[DFT (r2SCAN)] Ag₃Ga₇ (C2/m): CIELAB lightness L* = 93, CIE a* = 0.00, b* = 0.00, C* = 1
[DFT (r2SCAN)] Ru₅PdGa₆ (Immm): CIELAB lightness L* = 71, CIE a* = -4, b* = -1, C* = 4
[DFT (r2SCAN)] Pd₈Ga₂Ge (C2/m): CIELAB lightness L* = 80, CIE a* = 1, b* = 6, C* = 6
[DFT (r2SCAN)] HfBe₂ (P6/mmm): CIELAB lightness L* = 79, CIE a* = 0.00, b* = 19, C* = 19
[DFT (r2SCAN)] MgIn₂ (P2/m): CIELAB lightness L* = 95, CIE a* = 0.00, b* = 0.00, C* = 0.00
[DFT (r2SCAN)] RhPt8Ga6 (R-3): CIELAB lightness L* = 79, CIE a* = 0.00, b* = 4, C* = 4
[DFT (r2SCAN)] SrIn₂Sn₂ (I4/mmm): CIELAB lightness L* = 81, CIE a* = 1, b* = -5, C* = 6
[DFT (r2SCAN)] Ca₃Ru (Pnma): CIELAB lightness L* = 79, CIE a* = 1, b* = 0.00, C* = 1
[DFT (r2SCAN)] Zr₃Ni₂Si₃ (Cmcm): CIELAB lightness L* = 75, CIE a* = 0.00, b* = 3, C* = 3
[DFT (r2SCAN)] Ni₁₂Pd₂Si₇ (P-6): CIELAB lightness L* = 78, CIE a* = -1, b* = 4, C* = 4
[DFT (r2SCAN)] Mg₄RhZn₃ (P4/mmm): CIELAB lightness L* = 89, CIE a* = 4, b* = 2, C* = 5
[r2SCAN+rVV10] Ba₂LaIn₂Sb₄ (C2/m): CIELAB lightness L* = 70, CIE a* = -2, b* = -5, C* = 5
[DFT (r2SCAN)] Os₃AlSi₂ (P4/mmm): CIELAB lightness L* = 58, CIE a* = -7, b* = -15, C* = 17
[DFT (r2SCAN)] Ho₃Pd₂Ga₉ (Immm): CIELAB lightness L* = 83, CIE a* = 0.00, b* = 3, C* = 3
[DFT (r2SCAN)] UIr3B2 (P6/mmm): CIELAB lightness L* = 80, CIE a* = 1, b* = 2, C* = 2
[DFT (r2SCAN)] Sn₂P (Cmcm): CIELAB lightness L* = 89, CIE a* = 0.00, b* = -1, C* = 1
[DFT (r2SCAN)] MoRh5Zn4 (P4/mmm): CIELAB lightness L* = 80, CIE a* = 0.00, b* = 2, C* = 2
[DFT (r2SCAN)] Y₆RhPd₂ (Immm): CIELAB lightness L* = 79, CIE a* = -2, b* = 6, C* = 6
[DFT (r2SCAN)] SrZn3Sn3 (R-3m): CIELAB lightness L* = 84, CIE a* = 0.00, b* = -2, C* = 2
[DFT (r2SCAN)] SrRh2Ge (Cmcm): CIELAB lightness L* = 74, CIE a* = 2, b* = 3, C* = 3
[DFT (r2SCAN)] ZrMoN₂ (Pnma): CIELAB lightness L* = 72, CIE a* = -4, b* = 0.00, C* = 4
[DFT (r2SCAN)] V₆MoGe (Cmmm): CIELAB lightness L* = 78, CIE a* = 1, b* = 0.00, C* = 1
[DFT (r2SCAN)] CaIrPdGe₂ (I-4m2): CIELAB lightness L* = 75, CIE a* = 0.00, b* = 12, C* = 12
[DFT (r2SCAN)] Ir₂HfIn (I4/mmm): CIELAB lightness L* = 75, CIE a* = 5, b* = -1, C* = 5
[DFT (r2SCAN)] ScRh₂Si₃ (I4/mmm): CIELAB lightness L* = 72, CIE a* = 5, b* = 0.00, C* = 5
[DFT (r2SCAN)] Zr3Cu4 (I4/mmm): CIELAB lightness L* = 79, CIE a* = -1, b* = -1, C* = 1
[DFT (r2SCAN)] Ba₂Pt₃ZnSi₄ (P-4m2): CIELAB lightness L* = 79, CIE a* = 0.00, b* = 10, C* = 10
[DFT (r2SCAN)] BaAuGe (P-6m2): CIELAB lightness L* = 80, CIE a* = -11, b* = 17, C* = 20
[DFT (r2SCAN)] Pt₉ZnSb₂ (P4/mmm): CIELAB lightness L* = 83, CIE a* = -3, b* = 1, C* = 3
[DFT (r2SCAN)] Zr₅S₄ (I4/m): CIELAB lightness L* = 73, CIE a* = 2, b* = 2, C* = 3
[DFT (r2SCAN)] Sr₃Pt₃Sn (Cmcm): CIELAB lightness L* = 74, CIE a* = 2, b* = 8, C* = 9
[DFT (r2SCAN)] HfRh₄In₃ (I4/mmm): CIELAB lightness L* = 77, CIE a* = 0.00, b* = 3, C* = 3